Computed values

sodium tantalum molybdenum oxide (NaTaMoO6) [#1] by r2SCAN+U => total spin moment 0.00 μB/formula unit
KYbSiS4 [P21] by r2SCAN+D3 (remark: in its own antiferromagnetic order) => total spin moment 0.00 μB per formula unit
strontium magnesium iron oxide (SrMg30FeO32) [#123] by r2SCAN+U => total spin moment 4.00 μB per formula unit
intermetallic CeMgPt [#189] by r2SCAN+rVV10 (remark: the magnetic order is undecided) => total spin moment 1.19 μB/formula unit
intermetallic MgDyAlPb2 [#156] by HSE06 (remark: another spin order may be lower) => net moment per formula unit 4.46 μB
Cr2Ca2Si2C [#139] by r2SCAN+rVV10 => total magnetic moment 4.01 μB/formula unit
mercury zirconium nitride (Hg4Zr11N10) [#164] by PBEsol => net moment per formula unit 0.00 μB
La2PdCuGe6 [P4mm] by PBEsol => total spin moment 0.00 μB/formula unit
Li3SbS3 [#161] by r2SCAN+rVV10 => total magnetic moment 0.00 μB/formula unit
TiGaAsO6 [#14] by r2SCAN+rVV10 => total spin moment 0.00 μB/formula unit
AgSbS2 [Fdd2] by HSE06+D3 => net moment 0.00 μB/formula unit
titanium tantalum zinc germanide (Ti2Ta4ZnGe) [#123] by r2SCAN => total spin moment 0.00 μB per formula unit
intermetallic Fe7Rh4Ga [#164] by r2SCAN => total spin moment per formula unit 23.60 μB
Mg2Cr3FeO8 [C2/m] by PBE+U (remark: another spin order may be lower) => net magnetic moment 2.00 μB per formula unit
Fe2ScGeC [#63] by PBEsol (remark: the magnetic order is undecided) => net magnetic moment 0.00 μB per formula unit
intermetallic Gd12Co6Pb [#204] by PBE+U => net magnetic moment 85.02 μB per formula unit
Si2Te [R-3m] by vdW-DF-cx => magnetic moment per formula unit 0.00 μB
Sc2AsS [#166] by r2SCAN => total spin moment per formula unit 0.00 μB
Ac2YBaSbTe3 [#123] by r2SCAN+rVV10 => net magnetic moment 0.00 μB/formula unit
nickel manganese telluride (Ni2MnTe2) [#164] by r2SCAN => net moment 3.5 μB/formula unit
intermetallic Sc2Al [#194] by r2SCAN => magnetic moment per formula unit 0.8 μB
gadolinium indium copper selenide (Gd3In2Cu5Se8) [#8] by PBE+U (remark: another spin order may be lower) => net magnetic moment 21.01 μB/formula unit
RbMn3O6 [Cmcm] by r2SCAN+rVV10 => total magnetic moment per formula unit 0.00 μB
silver platinum iridium oxide (AgPtIrO6) [#163] by r2SCAN => magnetic moment 0.00 μB/formula unit